First-principles data

Formula, Symmetry, Functional, Energy separation ΔE to the next valence band [eV]
Rb5SbO4Cl2, Amm2, r²SCAN+rVV10, 0.02
RbNa2InF6, R3, r²SCAN, 0.00
C7H3AgN2O6, P21/c, r²SCAN+rVV10, 0.00
NbTaRb2O6, Fm-3m, r²SCAN, 0.00